| crystal | space group | method | remark | result |
|---|---|---|---|---|
| Ba3SrNb2O9 | #164 | PBEsol | - | unit cell volume (Z = 1) 232.3 Å³; volume per atom 15.49 Å³ |
| Ag2Ga2SSe3 | #5 | r2SCAN | - | unit cell volume 382.4 Å³; number of atoms in the cell 16 |
| ZnInGeAs3 | #8 | r²SCAN+rVV10 | - | unit cell volume (Z = 2) 289.8 Å³ |
| Zr4GeSi7 | #2 | r2SCAN | - | unit cell volume 406.6 Å³; number of formula units Z 2 |
| LaBi2O4Br | P4/mmm | MACE-MPA-0 (machine-learned potential) | - | unit cell volume 152.2 Å³; number of formula units Z 1; volume per atom 19.02 Å³ |
| rock-salt GeSe | Fm-3m | PBEsol | - | unit cell volume 177.5 Å³; number of formula units Z 4 |
| Lu3GaInN5 | #44 | PET-OMat-S+D3(BJ) (machine-learned potential) | - | unit cell volume (20 atoms) 249.0 Å³ |
| I-AuBr | #141 | LDA | - | unit cell volume (16 atoms) 414.8 Å³ |
| SnGeO2S2 | #65 | PBE | - | unit cell volume 191.3 Å³; number of formula units Z 2; volume per atom 15.94 Å³ |
| IrGaS | Pmn21 | SOGGA | - | unit cell volume (6 atoms) 94.47 Å³; volume per atom 15.75 Å³ |
| CsTlSn2S3 | #5 | r²SCAN+rVV10 | - | unit cell volume 863.8 Å³; number of formula units Z 4; volume per atom 30.85 Å³ |
| Pb3CdS4 | #166 | PET-MAD-S 1.6 (machine-learned potential) | - | unit cell volume (hexagonal axes) 599.4 Å³; number of atoms in the cell 24; volume per atom 24.98 Å³ |
| Sc2Mo2C3 | #12 | r2SCAN | - | unit cell volume (14 atoms) 182.1 Å³ |
| K2RuOsO2Cl8 | P-1 | rev-vdW-DF2 | doubtful: it relaxed to a cell whose proportions differ from the given one's by over 8% | unit cell volume 307.3 Å³; number of atoms in the cell 14 |
| CaC2 | #2 | MACE-MPA-0 (machine-learned potential) | doubtful | unit cell volume (3 atoms) 49.09 Å³; volume per atom 16.36 Å³ |
| PdPb2 | I4/mcm | r2SCAN | - | unit cell volume (12 atoms) 281.9 Å³ |
| CaAg4P2 | #65 | HSE06 | - | unit cell volume (14 atoms) 259.5 Å³ |
| NiPtGe2 | P21/m | PBEsol | - | unit cell volume 114.7 Å³; number of atoms in the cell 8; volume per atom 14.34 Å³ |
| Cu2ZnSiSSe3 | #1 | HSE06 | - | unit cell volume (8 atoms) 165.4 Å³ |
| Ca2HgCuP2 | #187 | vdW-DF2 | doubtful: it relaxed to a cell whose proportions differ from the given one's by over 8% | unit cell volume (Z = 1) 137.6 Å³ |
| Mg6IrRh2Cu3 | #12 | PBEsol | - | unit cell volume (Z = 2) 353.4 Å³ |
| Ca2Cu(PO4)2 | #12 | r2SCAN | - | unit cell volume (Z = 2) 333.3 Å³ |
| Cs2ZrF4I2 | P4/mmm | PET-MAD-S 1.6 (machine-learned potential) | - | unit cell volume 242.2 Å³; number of formula units Z 1; volume per atom 26.92 Å³ |
| Ta2Re2S5Se3 | #6 | PBE+D3(BJ) | - | unit cell volume 223.2 Å³; number of formula units Z 1; volume per atom 18.60 Å³ |
| Ta2RhCu5 | #38 | PET-OMat-S (machine-learned potential) | - | unit cell volume 220.2 Å³; number of formula units Z 2 |
| RbGdRuH6 | #216 | r2SCAN | - | unit cell volume (36 atoms) 423.4 Å³ |
| Au2GaAlO4 | #164 | PBE | - | unit cell volume 95.96 Å³; number of atoms in the cell 8 |
| MgZn3O4 | #156 | PET-OMAD-S+D3(BJ) (machine-learned potential) | - | unit cell volume (16 atoms) 185.8 Å³; volume per atom 11.61 Å³ |
| IF5 | #8 | vdW-DF-cx | - | unit cell volume 210.1 Å³; number of formula units Z 2; volume per atom 17.51 Å³ |
| Ba2AgZrSe5 | #36 | r²SCAN+rVV10 | - | unit cell volume 1002 Å³; number of atoms in the cell 36 |
| Mg3SeTe2 | #44 | PBEsol | - | unit cell volume (Z = 2) 369.3 Å³ |
| Ba2PdGe | #160 | r2SCAN | - | unit cell volume (hexagonal axes) 476.9 Å³; number of formula units Z 3 |